- cubic Mg4Zn4TeS7 (space group F-43m): r2SCAN total magnetic moment per formula unit 0.00 μB
- orthorhombic HfTi2Cr3Ge3 (space group Pnma): r2SCAN magnetic moment 0.00 μB/formula unit
- LiYbRhSb (space group F-43m): r2SCAN+SOC (remark: 4f moments left out) net magnetic moment 0.03 μB per formula unit
- tetragonal RbLu(O2)2 (space group I-42d): r2SCAN magnetic moment per formula unit 0.00 μB
- ThPtAg (space group P-6m2): r2SCAN net magnetisation per formula unit 0.00 μB
- CrO(SO4) (space group P212121): r2SCAN+U (remark: the magnetic order is undecided) net magnetic moment 2.00 μB per formula unit
- tetragonal Cd4BeSe5 (space group I-4): r2SCAN+rVV10 net magnetic moment 0.00 μB/formula unit
- Th6Mn23-type Hf6Co23: r2SCAN (remark: the magnetic order is undecided) net magnetic moment 33.34 μB per formula unit
- orthorhombic Pd3Pb2Te (space group Cmcm): r2SCAN total magnetic moment 0.00 μB/formula unit
- hexagonal LiCdAlF6 (space group P6322): r2SCAN+rVV10 net magnetic moment 0.00 μB per formula unit
- Ca3Ga2Ge3O12 (space group Ia-3d): PBEsol net magnetic moment 0.00 μB per formula unit
- orthorhombic Si2O3NH (space group I212121): r2SCAN+rVV10 magnetic moment 0.00 μB per formula unit
- trigonal ZrVBr6 (space group P-31m): rVV10 total spin moment 0.00 μB/formula unit
- orthorhombic ThZr2N4 (space group Cmcm): r2SCAN net moment per formula unit 0.00 μB
- cubic cadmium hexafluorozirconate (space group Fm-3m): HSE06 total magnetic moment 0.00 μB/formula unit
- orthorhombic Fe3Co3Ni2 (space group Fmmm): HSE06 (remark: another spin order may be lower) net magnetisation per formula unit 15.52 μB
- monoclinic BaCO3 (space group P21/m): r2SCAN magnetic moment per formula unit 0.00 μB
- tetragonal Hf6Fe16Ga7 (space group I4/mmm): r2SCAN (remark: the magnetic order is undecided) net magnetisation per formula unit 0.00 μB
- orthorhombic CuAsSe (space group Pnma): r2SCAN net moment 0.00 μB/formula unit
- K3AsSe4 (space group Pnma): HSE06 magnetic moment 0.00 μB/formula unit
- Ir2FeGa (space group P4/mcc): r2SCAN magnetic moment 0.00 μB/formula unit
- cubic Gd3SnS (space group Pm-3m): PBEsol (remark: another spin order may be lower) magnetic moment per formula unit 20.95 μB
- orthorhombic YMnNiGe2 (space group F222): LDA (remark: another spin order may be lower) magnetic moment per formula unit 1.13 μB
- monoclinic BaP8 (space group C2/m): r2SCAN magnetic moment per formula unit 0.00 μB